First-principles data

Formula, Space group, Functional, Cell volume [Å³], Number of atoms in the cell
Cd1 Cu2 Sn1 Te4, No. 121, PBEsol, 470.9, 16